formula	theory	remark	static relative permittivity
amorphous 94SiO2–6TiO2 (mol%)	r2SCAN	a learned potential made the glass	4.013
amorphous C50Si50 at 2.487 g/cm³	r2SCAN	a learned potential made the glass	11.877
amorphous 52.5HfO2–38.3SiO2–9.3Al2O3 (mol%)	r2SCAN	a learned potential made the glass	10.736
a-Sb33Se36Te31	r²SCAN+rVV10	a learned potential made the glass	39.8
amorphous Hf33Zr31Ta21Al15 oxide	r2SCAN	a learned potential made the glass	19.514